Calculated properties

cubic perovskite calcium ferrate(IV) by LDA (VWN) → magnetic moment 3.27 μB per formula unit
L12 YPd3 (Pm-3m) by revTPSS → magnetic moment 0.00 μB per formula unit
CoInNi4 (Pm) by HSE06 (remark: another spin order may be lower) → magnetic moment 4.75 μB per formula unit
La3MnGaSe7 (P63) by r²SCAN+rVV10 → magnetic moment 0.00 μB per formula unit